Compound & Symmetry & Method & Result \\
\hline
YMg$_{3}$Ga$_{2}$ & P6/mmm & r2SCAN & volume of the conventional unit cell 130.1 Å³; number of formula units Z 1; volume per atom 21.69 Å³ \\
La$_{3}$TiO$_{4}$Cl$_{5}$ & Pnma & HSE06 & volume of the conventional unit cell 1009 Å³; number of formula units Z 4 \\
wurtzite AlN & P6$_{3}$mc & r2SCAN & volume of the conventional unit cell (4 atoms) 41.52 Å³ \\
SrCaO$_{2}$ & P4/mmm & AM05 & volume of the conventional unit cell 61.60 Å³; number of formula units Z 1 \\
Zn4SSe2Te & Aem2 & Stillinger-Weber (force field) & volume of the conventional unit cell 753.2 Å³; number of formula units Z 4; volume per atom 23.54 Å³ \\
BeTaBO$_{5}$ & P4/nmm & r2SCAN & volume of the conventional unit cell 159.8 Å³; number of atoms in the cell 16 \\
Fe$_{4}$O$_{5}$ & Cmcm & vdW-DF2 & volume of the conventional unit cell (Z = 4) 379.1 Å³ \\
CsOH & Cmc2$_{1}$ & rev-vdW-DF2 & volume of the conventional unit cell 218.6 Å³; number of formula units Z 4 \\